{"compound": "AgCd2AlSe4", "space_group": "I-42m", "method": "PET-MAD-S 1.6+D3(BJ) (machine-learned potential)", "C44 [GPa]": 22.75, "ν_H": 0.365, "speed of sound (longitudinal, polycrystalline) [km/s]": 3.752, "isotropic aggregate V_S [km/s]": 1.731, "Debye temperature derived from elastic moduli [K]": 195.6}
{"compound": "Ti2Si", "space_group": "P4/nmm", "method": "PET-MAD-S 1.6 (machine-learned potential)", "C44 [GPa]": 60.98, "ν_H": 0.303}
{"compound": "Ta3MoV2C6", "space_group": "P4mm", "method": "PET-OMat-S (machine-learned potential)", "C44 [GPa]": 139.3, "ν_H": 0.258, "speed of sound (longitudinal, polycrystalline) [km/s]": 7.032, "isotropic aggregate V_S [km/s]": 4.016, "Debye temperature derived from elastic moduli [K]": 607.0}
{"compound": "MnCoP", "space_group": "P4/nmm", "method": "MACE-MPA-0 (machine-learned potential)", "C44 [GPa]": 76.26, "ν_H": 0.252, "speed of sound (longitudinal, polycrystalline) [km/s]": 6.042, "isotropic aggregate V_S [km/s]": 3.481, "Debye temperature derived from elastic moduli [K]": 505.1}
{"compound": "SrMg2Cu2", "space_group": "I4/mmm", "method": "MACE-MPA-0 (machine-learned potential)", "C44 [GPa]": 22.82, "ν_H": 0.294, "speed of sound (longitudinal, polycrystalline) [km/s]": 4.028, "isotropic aggregate V_S [km/s]": 2.175, "Debye temperature derived from elastic moduli [K]": 256.0}
{"compound": "Ti2CrIr2NiAl2", "space_group": "P-4m2", "method": "DFT-PBEsol", "C44 [GPa]": 128.1, "ν_H": 0.312, "speed of sound (longitudinal, polycrystalline) [km/s]": 5.750, "isotropic aggregate V_S [km/s]": 3.006, "Debye temperature derived from elastic moduli [K]": 421.2}
{"compound": "MoCuAl4", "space_group": "R-3m", "method": "PET-MAD-S 1.6 (machine-learned potential)", "C44 [GPa]": 85.59, "ν_H": 0.383, "speed of sound (longitudinal, polycrystalline) [km/s]": 5.587, "isotropic aggregate V_S [km/s]": 2.429, "Debye temperature derived from elastic moduli [K]": 318.9}
{"compound": "Ag5Cu", "space_group": "P4/mmm", "method": "PET-OMat-S (machine-learned potential)", "C44 [GPa]": 40.14, "ν_H": 0.393, "speed of sound (longitudinal, polycrystalline) [km/s]": 3.483, "isotropic aggregate V_S [km/s]": 1.465, "Debye temperature derived from elastic moduli [K]": 192.5}